Formula  Symmetry  Functional  Result  experiment
C14 Laves phase ThMn2  -  DFT-r2SCAN  density 9.25 g/cm³; energy above competing phases 8 meV/atom; cohesive energy 4.15 eV/atom; states at Fermi level 0.90 per eV per atom  -
ClO2F  Cm  r2SCAN+rVV10  density 2.17 g/cm³; cohesive energy 2.26 eV/atom  -
BaVS3  F222  DFT-r2SCAN  density 4.02 g/cm³; cohesive energy 4.63 eV/atom  BaVS3 (hexagonal, P63/mmc): density = 4.28 g/cm³ (X-ray diffraction)
CsVH3  P4/mmm  r2SCAN+rVV10  density 3.81 g/cm³; energy above competing phases 532 meV/atom; cohesive energy 2.38 eV/atom; states at Fermi level 0.24 per eV per atom  -
KSr2PdH5  I4/mcm  DFT-r2SCAN  density 3.74 g/cm³; energy above competing phases 33 meV/atom; cohesive energy 2.77 eV/atom  -
LiMg2Rh  P63/mmc  DFT-r2SCAN  density 3.81 g/cm³; energy above competing phases 140 meV/atom; cohesive energy 2.83 eV/atom; states at Fermi level 0.27 per eV per atom  -
V2O5  I213  DFT-r2SCAN  density 1.49 g/cm³; energy above competing phases 72 meV/atom; cohesive energy 5.77 eV/atom  V2O5 (Pmmn): density = 3.357 g/cm³, cohesive energy = 5.56 eV per atom
Cs5Nb2Sn10  Amm2  DFT-r2SCAN  density 5.13 g/cm³; energy above competing phases 87 meV/atom; cohesive energy 3.09 eV/atom; states at Fermi level 0.55 per eV per atom  -
PbSO4  P3221  DFT-r2SCAN  density 4.98 g/cm³; cohesive energy 4.42 eV/atom  PbSO4 (Pnma): cohesive energy = 2390.4 kJ/mol (standard enthalpy of atomisation at 298 K); PbSO4 (anglesite, Pnma): density = 6.2 g/cm³ (given as specific gravity)
MgV3O4  Pmmm  r2SCAN+U  density 5.05 g/cm³; energy above competing phases 14 meV/atom  -
(HF)3(NF3)  P1  r2SCAN+D4  density 1.78 g/cm³; energy above competing phases 16 meV/atom  -
HeCdV2O6  C2/m  r2SCAN+rVV10  density 4.08 g/cm³; energy above competing phases 24 meV/atom; cohesive energy 4.91 eV/atom  -